- melilite-type Na2LiBe2F7: DFT (r2SCAN) dimensionless Fröhlich coupling strength for electrons 5.99, hole Fröhlich parameter αh 20.4, average LO phonon energy 46 meV
- BaHo2PdO5 [P4/mbm]: DFT (r2SCAN) dimensionless Fröhlich coupling strength for electrons 4.75, e⁻ polaron binding energy 257 meV, hole Fröhlich parameter αh 4.33, binding energy E_pol of a hole polaron 232 meV, average LO phonon energy 50 meV
- Ca2NBr [R-3m]: DFT (r2SCAN) dimensionless Fröhlich coupling strength for electrons 1.91, e⁻ polaron binding energy 95 meV, electron polaron effective mass 0.89 m_0, average LO phonon energy 49 meV
- rock-salt MgS [Fm-3m]: DFT (r2SCAN) dimensionless Fröhlich coupling strength for electrons 1.34, e⁻ polaron binding energy 69 meV, electron polaron effective mass 0.46 m_0, hole Fröhlich parameter αh 2.37, binding energy E_pol of a hole polaron 124 meV, polaronic hole mass 1.9 m_0
- Dy2CdS4 [Fd-3m]: r2SCAN+rVV10 and r2SCAN dimensionless Fröhlich coupling strength for electrons 1.02, e⁻ polaron binding energy 37 meV, electron polaron effective mass 0.31 m_0, hole Fröhlich parameter αh 1.95, binding energy E_pol of a hole polaron 72 meV, polaronic hole mass 1.6 m_0
- PdSiTe3 [C2/m]: r2SCAN+rVV10 and r2SCAN dimensionless Fröhlich coupling strength for electrons 0.067, e⁻ polaron binding energy 1.9 meV, electron polaron effective mass 0.30 m_0, hole Fröhlich parameter αh 0.133, binding energy E_pol of a hole polaron 3.7 meV, polaronic hole mass 0.99 m_0
- Zn2SnSe4 [I-4]: r2SCAN+rVV10 and r2SCAN dimensionless Fröhlich coupling strength for electrons 0.383, e⁻ polaron binding energy 9.8 meV, electron polaron effective mass 0.16 m_0, hole Fröhlich parameter αh 0.734, binding energy E_pol of a hole polaron 19 meV, polaronic hole mass 0.59 m_0
- Hg2SO4 [P2/c]: r2SCAN+rVV10 and r2SCAN dimensionless Fröhlich coupling strength for electrons 2.69, e⁻ polaron binding energy 86 meV, electron polaron effective mass 0.68 m_0, hole Fröhlich parameter αh 3.14, binding energy E_pol of a hole polaron 101 meV, polaronic hole mass 1.0 m_0